Simulation summary

Sr2ErRuO6 double perovskite | constrained RPA (on r2SCAN's bands without spin) | on-site exchange interaction J of the frontier d bands in the constrained random-phase approximation: 0.25 eV | energy cost of moving an electron between two ions divided by the hopping broadening of its orbitals: 3.45 | U/W (cRPA, frontier d bands): 2.50 | on-site Coulomb repulsion U in the frontier d bands from constrained RPA: 2.7 eV